DFT results

1. Sc2Zr2Si3GeAs4 (Fmm2): PET-MAD-S 1.6 (machine-learned potential) volume of the unit cell 888.1 Å³, number of atoms in the cell 48, volume per atom 18.50 Å³
2. rhombohedral BaSr2Si3O9 (R3m): PBEsol unit cell volume (hexagonal axes, Z = 3) 500.6 Å³, volume per atom 11.12 Å³
3. antiperovskite Mg3NSb: SevenNet-0 (machine-learned potential) cell volume V 84.22 Å³, number of formula units Z 1
4. rhombohedral NaAuF2 (R-3m): r2SCAN volume of the unit cell (hexagonal axes, Z = 3) 179.3 Å³